## K2MgO2 in Ibam
r²SCAN results
cell volume V: 336.8 Å³
number of atoms in the cell: 20

## Mg6VO8 in I4/mmm
PBE+U results
cell volume V (Z = 2): 306.3 Å³

## W2CoNiAl4 in P4mm
PET-OMat-S (machine-learned potential) results
cell volume V: 109.3 Å³
number of atoms in the cell: 8

## Ga3AlN3As in P3m1
r²SCAN results
cell volume V: 109.3 Å³
number of atoms in the cell: 8

## MoW3O12 in Cm
r²SCAN+rVV10 results
cell volume V: 391.8 Å³
number of formula units Z: 2
volume per atom: 12.24 Å³

## LaNi2Ge2 in I4/mmm
r²SCAN+SOC results
cell volume V: 173.3 Å³
number of atoms in the cell: 10

## AlAs
GGA-PBEsol results
cell volume V: 183.4 Å³
number of formula units Z: 4
volume per atom: 22.93 Å³

## Ga2NSb in P3m1
MACE-MPA-0 (machine-learned potential) results
cell volume V (Z = 2): 151.6 Å³

## Mg2Mo3O8 in P63mc
HSE results
cell volume V: 282.4 Å³
number of atoms in the cell: 26

## antifluorite Ca2Si
HSE06+D3 results
cell volume V: 349.8 Å³
number of atoms in the cell: 12

## Na2ZrSnS4 in P2/c
r²SCAN+rVV10 results
cell volume V (16 atoms): 348.6 Å³
volume per atom: 21.79 Å³

## Ba8SrCa3N4Bi4 in I4/mmm
GAM results
cell volume V (40 atoms): 1338 Å³
volume per atom: 33.46 Å³

## Cu2(SeH)Se in C2/m
r²SCAN+rVV10 results
cell volume V (Z = 4): 340.4 Å³
volume per atom: 17.02 Å³

## Ti4BN2 in Cmcm
r²SCAN results
cell volume V: 309.4 Å³
number of formula units Z: 4

## B1 ZnO
GGA-PBE results
cell volume V: 81.65 Å³
number of atoms in the cell: 8

## Au4CuBi4 in I-42m
HSE results
cell volume V: 434.1 Å³
number of formula units Z: 2

## ScZnGa in P63/mmc
r²SCAN results
cell volume V: 103.9 Å³
number of formula units Z: 2

## FeCoRh2As4 in Cc
r²SCAN results
cell volume V (32 atoms): 461.6 Å³

## Ti6PtAu in Pm-3
r²SCAN results
cell volume V (8 atoms): 129.5 Å³
volume per atom: 16.19 Å³

## BaCd2P2 in C2/m
r²SCAN results
cell volume V: 257.5 Å³
number of formula units Z: 2

## NiPt5Fe2 in I4/mmm
GGA-PBEsol results
cell volume V: 221.2 Å³
number of formula units Z: 2
volume per atom: 13.83 Å³

## RbK2ReO4 in I-4
LC-ωPBE results
cell volume V (Z = 2): 313.7 Å³

## Ti in P6/mmm
SevenNet-l3i5 (machine-learned potential) results
cell volume V: 51.04 Å³
number of atoms in the cell: 3

## CdI2-type VCl2 in P-3m1
vdW-DF3-opt2 results
cell volume V: 60.45 Å³
number of formula units Z: 1